Calculated properties

tetragonal LiOsWO₆ (space group P-42₁m)
functional: r2SCAN meta-GGA
total magnetic moment per formula unit: 0.00 μB